Simulation summary

PBE gives NaMgAs in P4/nmm (-0.75% [001] uniaxial strain) a lowest optical phonon frequency at Γ (imaginary shown as negative) of 81.08 cm⁻¹.
LDA gives omega-Ti (P = 3 GPa) a lowest optical phonon frequency at Γ (imaginary shown as negative) of 136.5 cm⁻¹.
LDA predicts that CaAuSb in F-43m has a lowest optical phonon frequency at Γ (imaginary shown as negative) of 112.3 cm⁻¹.
PET-MAD-S 1.6 (machine-learned potential) gives InPd2Sb in P-6m2 a lowest optical phonon frequency at Γ (imaginary shown as negative) of 107.1 cm⁻¹.
PET-OMAD-S (machine-learned potential) predicts that Ge3C in P-4m2 has a lowest optical phonon frequency at Γ (imaginary shown as negative) of 118.3 cm⁻¹.
r2SCAN predicts that Ti2CAs in R-3m has a lowest optical phonon frequency at Γ (imaginary shown as negative) of 194.6 cm⁻¹.
EAM (force field) predicts that TaW2 in I4/mmm (on the lattice of TaNi2) (remark: doubtful: it relaxed to a cell whose proportions differ from the given one's by over 8%) has a lowest optical phonon frequency at Γ (imaginary shown as negative) of 227.2 cm⁻¹.
MACE-MPA-0 (machine-learned potential) predicts that Ru3Ag in P4/mmm has a lowest optical phonon frequency at Γ (imaginary shown as negative) of 86.90 cm⁻¹.
PET-OMAD-S (machine-learned potential) predicts that delafossite ScCuO2 in R-3m has a lowest optical phonon frequency at Γ (imaginary shown as negative) of 116.7 cm⁻¹.
PBE gives ScGaN2 in P3m1 a lowest optical phonon frequency at Γ (imaginary shown as negative) of 143.6 cm⁻¹.
PET-OMat-S (machine-learned potential) gives ScGa2Al3N6 in Cm a lowest optical phonon frequency at Γ (imaginary shown as negative) of 142.8 cm⁻¹.
PET-MAD-S 1.6 (machine-learned potential) gives HfTaTi2N4 in I-4m2 a lowest optical phonon frequency at Γ (imaginary shown as negative) of -67.56 cm⁻¹.